With PET-OMAD-S (machine-learned potential), we obtain for BaTiV2O8 (space group P-3m1) a unit cell volume (Z = 1) of 184.9 Å³. With r²SCAN, we obtain for Nd3Dy3Pb2C2 (space group R-3m) a cell volume V (hexagonal axes) of 754.5 Å³ and a number of formula units Z of 3. With MACE-MPA-0 (machine-learned potential), we obtain for RhCu (space group R-3m) a unit cell volume (hexagonal axes) of 80.00 Å³, a number of formula units Z of 3 and a volume per atom of 13.33 Å³. Calculations on Au3Zn (space group Immm) with r²SCAN yield a conventional cell volume of 133.9 Å³ and a number of formula units Z of 2. Calculations on ZrTiSn (space group P4/nmm) with PBEsol yield a cell volume V (Z = 2) of 121.9 Å³. With r²SCAN, we obtain for Zr3Zn3N (space group Fd-3m) a cell volume V (112 atoms) of 1763 Å³ and a volume per atom of 15.74 Å³. Calculations on Hg2ZnSe3 (space group P3m1) with r²SCAN yield a cell volume of 163.0 Å³ and a number of formula units Z of 1. With r²SCAN, we obtain for Al2CoRu (space group P4/mmm) a unit cell volume (4 atoms) of 49.48 Å³ and a volume per atom of 12.37 Å³. Calculations on Tl2AcNp3O12 (space group R-3m) with r²SCAN yield a volume of the unit cell (hexagonal axes) of 939.1 Å³ and a number of formula units Z of 3. With vdW-DF-cx, we obtain for Mg2Cd3Hg3Te8 (space group P222) a unit cell volume (16 atoms) of 558.5 Å³. Calculations on tetragonal TlS (space group I4/mcm) with PBEsol yield a volume of the conventional unit cell of 404.7 Å³ and a number of formula units Z of 8. Calculations on K3AuO2 (space group Ibam) with r²SCAN yield a cell volume V of 489.4 Å³ and a number of formula units Z of 4. With r²SCAN, we obtain for Tl2Th2O5 (space group C2/m) a cell volume V (Z = 2) of 373.7 Å³. Calculations on B2 TiPd (space group Pm-3m) with MACE-MPA-0 (machine-learned potential) yield a cell volume V of 32.33 Å³ and a number of formula units Z of 1. Calculations on PbZn16Hf15O48 (space group R3) with r²SCAN yield a conventional cell volume (hexagonal axes) of 2779 Å³ and a number of formula units Z of 3. Calculations on NiAu4Cu3 (space group Pmmm) with PBEsol yield a unit cell volume of 112.5 Å³ and a number of formula units Z of 1. Calculations on LiGeN (space group P6_3mc) with HSE06 yield a unit-cell volume (Z = 2) of 71.72 Å³ and a volume per atom of 11.95 Å³. Calculations on TaZr2TiN4 (space group Pmm2) with GAM yield a unit cell volume (8 atoms) of 89.57 Å³. With MACE-MPA-0 (machine-learned potential), we obtain for In5As2P2Sb (space group P1) a volume of the conventional unit cell (10 atoms) of 293.8 Å³. Calculations on ScGaO2Se (space group P4mm) with SevenNet-0 (machine-learned potential) yield a cell volume of 79.25 Å³, a number of formula units Z of 1 and a volume per atom of 15.85 Å³. With r²SCAN, we obtain for CoRu5Ga6 (space group Immm) a volume of the unit cell of 318.7 Å³ and a number of formula units Z of 2. Calculations on Co2PdNiGe8 (space group C2) with r²SCAN yield a unit cell volume of 361.1 Å³ and a number of atoms in the cell of 24. With PET-OMat-S (machine-learned potential), we obtain for In2TeSeH2 (space group P-6m2) a unit-cell volume of 114.0 Å³ and a number of formula units Z of 1. With r²SCAN, we obtain for Cu2ZrGeO6 (space group P1) a unit cell volume of 109.7 Å³ and a number of atoms in the cell of 10.